According to r2SCAN, W7Ge (space group P4/mmm) has a total magnetic moment of 0.00 μB/formula unit.
At the r2SCAN level, LiRu2As (space group Fm-3m) shows a magnetic moment per formula unit of 0.00 μB.
According to r2SCAN, Cu8Ga7RuO16 (space group P1) has a total magnetic moment of 3.00 μB per formula unit.
At the r2SCAN+U level, BiFe(BO3)2 (space group R-3) shows a magnetic moment of 0.00 μB/formula unit.
At the PBEsol level, BaPtSi2P (space group I4mm) shows a total spin moment of 0.00 μB/formula unit.
At the r2SCANh level, Bi23Ge2SbO40 (space group P1) shows a magnetic moment of 0.00 μB per formula unit.
According to r2SCAN+rVV10, RbKSe2 (space group P-62m) has a magnetic moment of 0.00 μB per formula unit.
According to r2SCAN, Ba6Ni3O10 (space group Immm) (remark: the magnetic order is undecided) has a magnetic moment of 2.41 μB per formula unit.